Simulation summary

r²SCAN gives ordered Cd0.5Hg0.5Te in Pmn21 a lowest optical-branch frequency at the BZ center (negative for an imaginary mode) of 18.47 1/cm, an average κL at 300 K of 1.135 W/(m·K) and a mean phonon thermal conductivity κph at 300 K, excluding phonon-isotope scattering of 1.139 W/(m·K).

MACE-MPA-0 (machine-learned potential) gives In2SiO in I-42d a lowest optical-branch frequency at the BZ center (negative for an imaginary mode) of -26.34 1/cm.

PET-OMAD-S (machine-learned potential) predicts that Zr2V2Ge3 in C2/m has a lowest optical-branch frequency at the BZ center (negative for an imaginary mode) of 90.66 1/cm.

rVV10 predicts that BiSeCl in Pmmn has a lowest optical-branch frequency at the BZ center (negative for an imaginary mode) of -48.52 1/cm.

optB86b-vdW predicts that Cl in Cmce (at 4 GPa) has a lowest optical-branch frequency at the BZ center (negative for an imaginary mode) of 68.06 1/cm.

PET-MAD-S 1.6+D3(BJ) (machine-learned potential) predicts that SnS2 in R-3m (+1.6% biaxial strain in the (0001) plane, other dimensions held) has a lowest optical-branch frequency at the BZ center (negative for an imaginary mode) of 23.26 1/cm.

PBE0 gives NaAgC2 in P4/mmm a lowest optical-branch frequency at the BZ center (negative for an imaginary mode) of 100.8 1/cm.

SevenNet-l3i5 (machine-learned potential) gives MoNiAl2 in P4/mmm (remark: doubtful: it relaxed to a cell whose proportions differ from the given one's by over 8%) a lowest optical-branch frequency at the BZ center (negative for an imaginary mode) of 139.1 1/cm.